Simulation summary

crystal, symmetry, functional, result, observed
RbSrCrF6, Imma, r2SCAN+U shifted to the HSE06 gap, refractive index at 589 nm (along a) 1.45; refractive index at 589 nm (along b) 1.48; refractive index at 589 nm (along c) 1.48, -
AcO(OH), P2_1, r2SCAN shifted to the HSE06 gap, refractive index at 589 nm (at 27° from c) 1.84; refractive index at 589 nm (along b) 1.87; refractive index at 589 nm (at 13° from a) 1.87, -
C11H14N4O9Zn, P-1, r2SCAN+rVV10 shifted to the HSE06 gap, refractive index at 589 nm (at 38° from b) 1.54; refractive index at 589 nm (at 51° from a) 1.78; refractive index at 589 nm (at 37° from c) 1.84, -
Li2PO2N, Cmc2_1, r2SCAN shifted to the HSE06 gap, refractive index at 589 nm (along a) 1.67; refractive index at 589 nm (along b) 1.70; refractive index at 589 nm (along c) 1.73, -
Tl2SrNpF8, Pmmm, r2SCAN shifted to the HSE06 gap, refractive index at 589 nm (along a) 1.68; refractive index at 589 nm (along b) 1.67; refractive index at 589 nm (along c) 1.69, -
BaGaH4I, C2/m, r2SCAN shifted to the HSE06 gap, refractive index at 589 nm (at 19° from a) 1.96; refractive index at 589 nm (along b) 1.97; refractive index at 589 nm (at 18° from c) 1.98, -
SnMo(PO4)2, C2/m, r2SCAN+U shifted to the HSE06 gap, refractive index at 589 nm (along b) 1.97; refractive index at 589 nm (at 25° from c) 2.04; refractive index at 589 nm (at 27° from a) 2.16, -
CsHg2MnBr8, P-1, r2SCAN+U+rVV10 shifted to the HSE06 gap, refractive index at 589 nm (at 46° from a) 1.69; refractive index at 589 nm (at 24° from c) 2.08; refractive index at 589 nm (at 41° from b) 2.73, -
Al(HPO4)(H2PO4)·4H2O, P2_1, r2SCAN+rVV10 shifted to the HSE06 gap, refractive index at 589 nm (at 39° from c) 1.53; refractive index at 589 nm (along b) 1.54; refractive index at 589 nm (at 23° from a) 1.56, -
C11H15N3O2, C2/c, r2SCAN+rVV10 shifted to the HSE06 gap, refractive index at 589 nm (at 21° from c) 1.59; refractive index at 589 nm (along b) 1.87; refractive index at 589 nm (at 17° from a) 2.28, -
Cs5Ga3Se7, C2/m, r2SCAN+rVV10 shifted to the HSE06 gap, refractive index at 589 nm (at 40° from c) 2.12; refractive index at 589 nm (along b) 2.13; refractive index at 589 nm (at 22° from a) 2.23, -
Na2TiVO5, Cmc2_1, r2SCAN+U shifted to the HSE06 gap, refractive index at 589 nm (along a) 2.03; refractive index at 589 nm (along b) 2.06; refractive index at 589 nm (along c) 1.98, -
V4O7F5, P1, r2SCAN+U shifted to the HSE06 gap, refractive index at 589 nm (at 43° from a) 1.75; refractive index at 589 nm (at 32° from c) 2.27; refractive index at 589 nm (at 52° from b) 2.49, -
RbBaInP2, C2/m, r2SCAN+rVV10 shifted to the HSE06 gap, refractive index at 589 nm (along a) 3.06; refractive index at 589 nm (along b) 3.13; refractive index at 589 nm (perpendicular to the ab plane) 3.36, -
Na2Mn(SeO4)2·2H2O, P2_1/c, r2SCAN+U shifted to the HSE06 gap, refractive index at 589 nm (along b) 1.67; refractive index at 589 nm (at 35° from c) 1.67; refractive index at 589 nm (at 51° from a) 1.69, -
C13H16N4O7, P-1, r2SCAN+rVV10 shifted to the HSE06 gap, refractive index at 589 nm (at 17° from a) 1.48; refractive index at 589 nm (nearly perpendicular to the ac plane) 1.85; refractive index at 589 nm (at 13° from c) 1.89, -
BaCm2F8, C2/m, r2SCAN shifted to the HSE06 gap, refractive index at 589 nm (at 30° from c) 1.58; refractive index at 589 nm (at 19° from a) 1.60; refractive index at 589 nm (along b) 1.60, -
LaCu2O4, I4_1/a, r2SCAN shifted to the HSE06 gap, refractive index at 589 nm (across c) 2.57; refractive index at 589 nm (along c) 3.53, -
Cs3K2AuAs2, R-3m, r2SCAN+rVV10 shifted to the HSE06 gap, refractive index at 589 nm (across c) 2.88; refractive index at 589 nm (along c) 3.63, -
Rb3LaCe2S6, C2/m, r2SCAN+rVV10 shifted to the HSE06 gap, refractive index at 589 nm (perpendicular to the ab plane) 1.97; refractive index at 589 nm (along a) 2.08; refractive index at 589 nm (along b) 2.08, -
TlBi3O4Br2, Amm2, r2SCAN shifted to the HSE06 gap + spin-orbit coupling, refractive index at 589 nm (along a) 2.64; refractive index at 589 nm (along b) 2.64; refractive index at 589 nm (along c) 2.43, -
KCO, I4/mmm, r2SCAN shifted to the HSE06 gap, refractive index at 589 nm (across c) 1.57; refractive index at 589 nm (along c) 1.99, -
C30H22Fe2N4O4, P-1, r2SCAN+rVV10 shifted to the HSE06 gap, refractive index at 589 nm (at 50° from a) 1.69; refractive index at 589 nm (at 24° from c) 1.84; refractive index at 589 nm (at 17° from b) 1.95, -
NaZn2BO4, I-42m, r2SCAN shifted to the HSE06 gap, refractive index at 589 nm (across c) 1.80; refractive index at 589 nm (along c) 1.78, -
C13H10Cl2N2O, C2/c, r2SCAN+rVV10 shifted to the HSE06 gap, refractive index at 589 nm (at 25° from c) 1.70; refractive index at 589 nm (along b) 1.79; refractive index at 589 nm (at 30° from a) 2.09, -
CsCd4As3, P4/mmm, r2SCAN+rVV10 shifted to the HSE06 gap, refractive index at 589 nm (across c) 3.81; refractive index at 589 nm (along c) 4.00, -
CsKPdF6, P3m1, r2SCAN shifted to the HSE06 gap, refractive index at 589 nm (across c) 1.65; refractive index at 589 nm (along c) 1.62, -
Ag2PbSeS, I4cm, r2SCAN+rVV10 shifted to the HSE06 gap, refractive index at 589 nm (across c) 4.60; refractive index at 589 nm (along c) 3.82, -
FeF2, Pbcn, r2SCAN+U shifted to the HSE06 gap, refractive index at 589 nm (along a) 1.54; refractive index at 589 nm (along b) 1.56; refractive index at 589 nm (along c) 1.56, "FeF2 (tetragonal, P42/mnm): refractive index = 1.514 (single crystal, at 589 nm, in the basal plane, 298 K), refractive index = 1.524 (single crystal, at 589 nm, along c, 298 K)"
K2TiI2Br4, C2/m, r2SCAN+rVV10 shifted to the HSE06 gap, refractive index at 589 nm (at 22° from c) 2.43; refractive index at 589 nm (along b) 2.48; refractive index at 589 nm (at 56° from a) 2.75, -
SrSc2F8, C2/m, r2SCAN shifted to the HSE06 gap, refractive index at 589 nm (at 34° from c) 1.57; refractive index at 589 nm (at 24° from a) 1.59; refractive index at 589 nm (along b) 1.60, -
Rb2BaNp2S7, I4/mmm, r2SCAN+rVV10 shifted to the HSE06 gap, refractive index at 589 nm (across c) 2.40; refractive index at 589 nm (along c) 3.03, -